Compound, Symmetry, Method, Remark, Optimal orientation-averaged p-type S²σ from a model fitted to full e-ph matrix elements [μW/(cm K²)]
B3 beryllium telluride, -, "a model fitted to full electron-phonon transport (PBEsol, on bands fitted to HSE06's, with spin-orbit coupling)", -, 36
Al2GeSe, I-42d, "a model fitted to full electron-phonon transport (PBEsol, on bands fitted to HSE06's, with spin-orbit coupling)", not converged, 18